formula & space group & functional & result \\
\hline
AgGaTe2 & I-42d & r2SCAN meta-GGA & volume of the unit cell 491.2 Å³; number of atoms in the cell 16 \\
W$_{2}$MoO$_{6}$ & P3m1 & r²SCAN+rVV10 & volume of the unit cell (Z = 1) 101.2 Å³ \\
Ru$_{2}$Pt & P6$_{3}$/mmc & OFR2 & volume of the unit cell (6 atoms) 84.08 Å³ \\
ilmenite CdTiO3 & R-3 & DFT-LDA & volume of the unit cell (hexagonal axes, 30 atoms) 343.6 Å³ \\
SrSnF$_{6}$ & P312 & DFT (PBEsol) & volume of the unit cell (8 atoms) 138.6 Å³; volume per atom 17.33 Å³ \\
ReAlPb & I4mm & SOGGA & volume of the unit cell (Z = 2) 103.2 Å³ \\
Ti$_{2}$Pt$_{2}$GeSi & P$\bar{4}$m2 & SevenNet-l3i5 (machine-learned potential) & volume of the unit cell 105.0 Å³; number of formula units Z 1 \\
TiWO5 & C2/m & r2SCAN meta-GGA & volume of the unit cell 364.0 Å³; number of atoms in the cell 28 \\
SrPdSb & P$\bar{6}$m2 & MACE-MPA-0 (machine-learned potential) & volume of the unit cell 81.79 Å³; number of atoms in the cell 3 \\
Hg$_{8}$SeTe$_{7}$ & Pmm2 & HSE06 hybrid DFT & volume of the unit cell 553.6 Å³; number of formula units Z 1 \\
CaLaPd$_{2}$Sb$_{2}$ & P$\bar{3}$m1 & PET-OMat-S (machine-learned potential) & volume of the unit cell 151.6 Å³; number of atoms in the cell 6 \\
CsRbAuTl2In4 & I4mm & r²SCAN+rVV10 & volume of the unit cell (Z = 2) 575.3 Å³; volume per atom 31.96 Å³ \\
MoIr$_{7}$ & Fm$\bar{3}$m & GFN1-xTB (tight binding) & volume of the unit cell 503.7 Å³; number of formula units Z 4 \\
Ti$_{2}$Co$_{3}$CuGa$_{2}$ & P4$_{2}$/mcm & r2SCAN meta-GGA & volume of the unit cell (16 atoms) 201.6 Å³ \\
LaCu$_{3}$Al$_{5}$ & Cmcm & r2SCAN meta-GGA & volume of the unit cell 620.6 Å³; number of formula units Z 4 \\
BaAg$_{3}$ & Pmmn & r2SCAN meta-GGA & volume of the unit cell (8 atoms) 216.6 Å³ \\
HgNi & Pm$\bar{3}$m & HSE06 hybrid DFT & volume of the unit cell 30.14 Å³; number of formula units Z 1 \\
K3TmSb2 & Ia-3 & r2SCAN meta-GGA & volume of the unit cell (96 atoms) 3751 Å³; volume per atom 39.07 Å³ \\
Ba3NiC2(CN)2 & P21/m & DFT (PBE) & volume of the unit cell 432.8 Å³; number of formula units Z 2 \\
Ruddlesden-Popper Sr3Cr2O7 & I4/mmm & r²SCAN+U & volume of the unit cell (Z = 2) 294.2 Å³ \\
Ta$_{5}$Mn$_{4}$Ni & P4/mmm & r2SCAN meta-GGA & volume of the unit cell 141.5 Å³; number of atoms in the cell 10 \\
titanium dioxide (TiO$_{2}$) & P3$_{2}$21 & DFT (PBEsol) & volume of the unit cell (Z = 3) 176.7 Å³ \\
CdZn2SSe2 & Cm & DFT (PBEsol) & volume of the unit cell 275.5 Å³; number of atoms in the cell 12; volume per atom 22.96 Å³ \\
Sn3Si5Ge4 & P31m & PET-OMat-S (machine-learned potential) & volume of the unit cell 303.5 Å³; number of formula units Z 1 \\
NaBiSSe & R3m & DFT (PBEsol) & volume of the unit cell (hexagonal axes, 12 atoms) 298.6 Å³ \\
Pd3Be5 & P4/mmm & r2SCAN meta-GGA & volume of the unit cell 83.76 Å³; number of formula units Z 1 \\
KCdTlCl6 & P312 & rev-vdW-DF2 & volume of the unit cell (9 atoms) 265.0 Å³ \\
NiZnSi & P4$_{2}$/mmc & TM & volume of the unit cell (6 atoms) 81.68 Å³; volume per atom 13.61 Å³ \\
thallium bismuth telluride (TlBiTe$_{2}$) & R3m & BEEF-vdW & volume of the unit cell (hexagonal axes, 12 atoms) 458.3 Å³ \\
In$_{5}$P$_{3}$As$_{2}$ & Cm & DFT (PBE) & volume of the unit cell 553.2 Å³; number of atoms in the cell 20; volume per atom 27.66 Å³ \\
HfTaSe$_{4}$ & P$\bar{3}$m1 & r²SCAN+rVV10+SOC & volume of the unit cell 283.3 Å³; number of formula units Z 2 \\
Ta$_{4}$Nb$_{2}$N$_{3}$ & Cm & r2SCAN meta-GGA & volume of the unit cell (Z = 2) 240.8 Å³; volume per atom 13.38 Å³ \\